First-principles data

La2Ni3Ir in R-3m, element: H by r2SCAN → mean binding energy of hydrogen in the interstices 0.41 eV atom⁻¹, relative volume change on filling with hydrogen 44.9 %, hydrogen uptake in atoms per formula unit 6, ΔE vs. competing phases (H-filled host) 47 meV per atom